According to r²SCAN+rVV10 with HSE06 band edges, Sb-site Sn (Sn_Sb) in hexagonal AgBaSb (No. 194) (at the chemical potential limit most favorable to the defect) has a defect formation energy at the valence band maximum (q = 0) of 0.27 eV and a defect formation energy at the valence band maximum (q = -1) of 0.28 eV.

At the r²SCAN with HSE06 band edges level, Ge on Cu's site in Cu2GeS3 (Imm2) (in the growth that favours it most) (remark: further charges may be stable) shows a defect formation energy at the valence band maximum (q = +1) of 1.27 eV.

According to r²SCAN+rVV10 with HSE06 band edges, an In monovacancy (V_In) in cubic AlIn3Sb4 (No. 215) (at the chemical potential limit most favorable to the defect) (remark: further charges may be stable) has a defect formation energy at the valence band maximum (q = +1) of 2.20 eV, a defect formation energy at the valence band maximum (q = 0) of 2.86 eV, a defect formation energy at the valence band maximum (q = -1) of 2.97 eV, a defect formation energy at the valence band maximum (q = -2) of 3.28 eV and a defect formation energy at the valence band maximum (q = -3) of 3.67 eV.

According to r²SCAN with HSE06 band edges, a Sm-on-Pb antisite in lead samarium aluminum oxide (Pb2SmAl3O8) (Pn-3m, no. 224) (growth conditions giving the lowest defect formation energy) (remark: further charges may be stable; The perfect crystal gains by a distortion that a defect or a carrier set off in another calculation, so it is probably unstable at 0 K, and these numbers are for the undistorted form) has a defect formation energy at the valence band maximum (q = +1) of -1.53 eV, a defect formation energy at the valence band maximum (q = 0) of 1.95 eV and a defect formation energy at the valence band maximum (q = -1) of 6.32 eV.

According to r²SCAN+rVV10 with HSE06 band edges, Ni on Zn's site in La3ZnGaSe7 (P63) (in the growth that favours it most) has a defect formation energy at the valence band maximum (q = +2) of 1.06 eV, a defect formation energy at the valence band maximum (q = 0) of 0.26 eV, a defect formation energy at the valence band maximum (q = -1) of 0.84 eV, a defect formation energy at the valence band maximum (q = -2) of 2.32 eV and a defect formation energy at the valence band maximum (q = -3) of 4.88 eV.

At the r²SCAN with HSE06 band edges level, Sc-site Mg (Mg_Sc) in orthorhombic perovskite scandium aluminate (at the chemical potential limit most favorable to the defect) (remark: further charges may be stable) shows a defect formation energy at the valence band maximum (q = +1) of 2.10 eV, a defect formation energy at the valence band maximum (q = 0) of 1.90 eV and a defect formation energy at the valence band maximum (q = -1) of 2.89 eV.

At the r²SCAN with HSE06 band edges level, interstitial S in CaSc2S4 (Pnma) (in the growth that favours it most) (remark: further charges may be stable) shows a defect formation energy at the valence band maximum (q = 0) of 1.36 eV, a defect formation energy at the valence band maximum (q = -1) of 3.57 eV and a defect formation energy at the valence band maximum (q = -2) of 5.28 eV.

According to r²SCAN with HSE06 band edges, Si-site P (P_Si) in rhombohedral tricalcium silicate (No. 160) (3a site, fractional coordinates 0, 0, 0.22, growth limit where the defect forms most readily) (remark: further charges may be stable; The perfect crystal gains by a distortion that a defect or a carrier set off in another calculation, so it is probably unstable at 0 K, and these numbers are for the undistorted form) has a defect formation energy at the valence band maximum (q = +1) of -2.92 eV and a defect formation energy at the valence band maximum (q = -1) of 6.50 eV.

At the r²SCAN with HSE06 band edges level, B-site C (C_B) in orthorhombic MoHoB4 (No. 55) (Wyckoff site 4h, x = 0.11, y = 0.55, z = 0.5, growth conditions giving the lowest defect formation energy) (remark: further charges may be stable) shows a defect formation energy at the valence band maximum (q = +1) of 0.32 eV and a defect formation energy at the valence band maximum (q = 0) of 0.82 eV.

According to r²SCAN with HSE06 band edges, H in an interstitial position (H_i) in CaFe2O4-type magnesium aluminate (at the chemical potential limit most favorable to the defect) has a defect formation energy at the valence band maximum (q = +1) of -0.92 eV, a defect formation energy at the valence band maximum (q = 0) of 4.42 eV and a defect formation energy at the valence band maximum (q = -1) of 8.53 eV.

At the r²SCAN+rVV10 with HSE06 band edges level, a Se monovacancy (V_Se) in monoclinic GaInCu2Te2Se2 (No. 5) (at the chemical potential limit most favorable to the defect) shows a defect formation energy at the valence band maximum (q = 0) of 1.48 eV, a defect formation energy at the valence band maximum (q = -1) of 2.66 eV and a defect formation energy at the valence band maximum (q = -2) of 3.65 eV.

At the r²SCAN with HSE06 band edges level, O-site C (C_O) in triclinic silver ditungstate (No. 2) (2i, frac. coords. 0.3 0.9 0.8, atomic μ fixed by the host's decomposition phases) shows a defect formation energy at the valence band maximum (q = +2) of 7.07 eV, a defect formation energy at the valence band maximum (q = 0) of 9.18 eV and a defect formation energy at the valence band maximum (q = -2) of 12.99 eV.

According to r²SCAN with HSE06 band edges, Hf on Sc's site in Sc4C3 (I-43d) (in the growth that favours it most) (remark: further charges may be stable) has a defect formation energy at the valence band maximum (q = +1) of 0.36 eV and a defect formation energy at the valence band maximum (q = 0) of 1.37 eV.

According to r²SCAN with HSE06 band edges, antisite Si on the Mg sublattice (Si_Mg) in orthorhombic MgCa4Si2N6 (No. 70) (at the chemical potential limit most favorable to the defect) (remark: further charges may be stable) has a defect formation energy at the valence band maximum (q = +2) of -1.21 eV, a defect formation energy at the valence band maximum (q = +1) of 1.23 eV, a defect formation energy at the valence band maximum (q = 0) of 3.56 eV, a defect formation energy at the valence band maximum (q = -1) of 6.51 eV and a defect formation energy at the valence band maximum (q = -2) of 9.82 eV.

According to r²SCAN with HSE06 band edges, P-site O (O_P) in arsenopyrite-type rhodium diphosphide (4e position (0.34, 0.62, 0.13), grown under conditions most conducive to this defect) (remark: further charges may be stable) has a defect formation energy at the valence band maximum (q = +1) of 1.26 eV, a defect formation energy at the valence band maximum (q = 0) of 1.79 eV, a defect formation energy at the valence band maximum (q = -1) of 2.73 eV and a defect formation energy at the valence band maximum (q = -3) of 4.53 eV.

At the r²SCAN with HSE06 band edges level, Li on Mg's site in MgBeSn2P4 (I-4) (in the growth that favours it most) shows a defect formation energy at the valence band maximum (q = 0) of 1.56 eV and a defect formation energy at the valence band maximum (q = -1) of 1.61 eV.

At the r²SCAN+rVV10 with HSE06 band edges level, interstitial Sn (Sn_i) in orthorhombic tin selenide (No. 62) (at the chemical potential limit most favorable to the defect) (remark: further charges may be stable) shows a defect formation energy at the valence band maximum (q = +4) of 1.03 eV, a defect formation energy at the valence band maximum (q = +3) of 1.10 eV, a defect formation energy at the valence band maximum (q = +2) of 1.28 eV and a defect formation energy at the valence band maximum (q = +1) of 2.16 eV.

According to r²SCAN with HSE06 band edges, O on P's site in Be2Ge2As3P (C2) (in the growth that favours it most) has a defect formation energy at the valence band maximum (q = +1) of 3.64 eV, a defect formation energy at the valence band maximum (q = 0) of 3.68 eV, a defect formation energy at the valence band maximum (q = -1) of 4.33 eV, a defect formation energy at the valence band maximum (q = -2) of 5.42 eV and a defect formation energy at the valence band maximum (q = -3) of 6.91 eV.

According to r²SCAN with HSE06 band edges, interstitial Li in KH4F5 (I41/a) (in the growth that favours it most) (remark: further charges may be stable) has a defect formation energy at the valence band maximum (q = +1) of -4.03 eV.

According to r²SCAN+rVV10 with HSE06 band edges, interstitial Ga (Ga_i) in zinc blende gallium antimonide (at the chemical potential limit most favorable to the defect) has a defect formation energy at the valence band maximum (q = +1) of 1.32 eV and a defect formation energy at the valence band maximum (q = 0) of 2.19 eV.

At the r²SCAN with HSE06 band edges level, O-site N (N_O) in monoclinic In2Sr2O5 (No. 12) (most favourable growth environment for this defect, position 4i, (x, y, z) = (0.35, 0, 0.08)) shows a defect formation energy at the valence band maximum (q = 0) of 2.63 eV and a defect formation energy at the valence band maximum (q = -1) of 4.30 eV.

According to r²SCAN with HSE06 band edges, interstitial Sr (Sr_i) in δ′-strontium metasilicate (at the chemical potential limit most favorable to the defect) (remark: further charges may be stable) has a defect formation energy at the valence band maximum (q = +2) of -2.94 eV, a defect formation energy at the valence band maximum (q = +1) of 1.95 eV and a defect formation energy at the valence band maximum (q = 0) of 6.83 eV.

According to r²SCAN with HSE06 band edges, Na-site Sr (Sr_Na) in triclinic sodium metaphosphate (No. 2) (most favourable growth environment for this defect, position 2i, (x, y, z) = (0.42, 0.74, 0.7)) has a defect formation energy at the valence band maximum (q = +1) of -2.89 eV, a defect formation energy at the valence band maximum (q = 0) of 2.81 eV and a defect formation energy at the valence band maximum (q = -1) of 7.19 eV.

At the r²SCAN with HSE06 band edges level, S-site F (F_S) in rhombohedral Mg2SeS (No. 166) (at the chemical potential limit most favorable to the defect) shows a defect formation energy at the valence band maximum (q = +1) of -0.97 eV, a defect formation energy at the valence band maximum (q = 0) of 1.87 eV and a defect formation energy at the valence band maximum (q = -1) of 4.83 eV.